With DFT (r2SCAN), we obtain for TaVSi (No. 189) a shear elastic modulus of 127 GPa and a tensile modulus of 316 GPa.
With DFT (r2SCAN), we obtain for Sr4Be3Ge3F2 (R3m) a shear elastic modulus of 45.8 GPa and a tensile modulus of 109 GPa.